formula	symmetry	method	remark	result
Hg$_2$TiSe$_4$	I-4	LDA	-	volume of the conventional unit cell (14 atoms) 355.1 Å³
PdPt$_2$Bi$_2$	R-3m	MS1	-	volume of the conventional unit cell (hexagonal axes) 312.8 Å³; number of formula units Z 3
hexagonal Fe$_2$Ge	-	r²SCAN	doubtful	volume of the conventional unit cell (6 atoms) 74.66 Å³
HfTiTa$_2$Cr$_2$	C2/m	r²SCAN	-	volume of the conventional unit cell 193.6 Å³; number of atoms in the cell 12; volume per atom 16.13 Å³